hexagonal niobium nitride Nb3N (No. 187) by HISS -> density of states within about 0.2 eV of the Fermi level 0.618 states/eV per atom, mean Fermi velocity 4.615 10⁵ m/s
orthorhombic Y2MnGe4O12 (No. 67) by r²SCAN+U -> electrons per atom (filled shells, Ge 4p) 1.0, band centre from the valence band top (filled shells, Ge 4p) -5.69 eV, electrons per atom (filled shells, O 2p) 5.0, band centre from the valence band top (filled shells, O 2p) -3.95 eV